formula & space group & functional & remark & result & experiment \\
\hline
Na$_3$Fe$_4$O$_8$ & #2 & r²SCAN+U+rVV10 & - & density 4.18 g/cm³ & - \\
Na4RuO4 & I4/m & r²SCAN & - & density 3.61 g/cm³; energy above competing phases 45 meV/atom & - \\
amorphous Hf70Sr30 oxide & - & r²SCAN+rVV10 & a learned potential made the glass & density 7.74 g/cm³ & - \\
Bi2PdIrO8 & P2/m & r²SCAN & - & density 8.90 g/cm³ & - \\
amorphous Fe57B32Si11 & - & r²SCAN & a learned potential made the glass & density 6.631 g/cm³; mean coordination 11.59; mean bond length 2.376 Å; formation energy -0.044 eV/atom & - \\
CuCrO4 & Cmcm & r²SCAN+U & - & density 4.23 g/cm³; energy above competing phases -36 meV/atom & - \\
VSbO4 & I41md & r²SCAN & - & density 5.96 g/cm³; cohesive energy 5.17 eV/atom & VSbO4 (P42/mnm): density 5980 kg/m³, or 5.98 g/cm³ \\
double perovskite Sr$_2$CaMoO$_6$ & - & r²SCAN & - & density 4.90 g/cm³; energy above competing phases -21 meV/atom; cohesive energy 5.77 eV/atom & - \\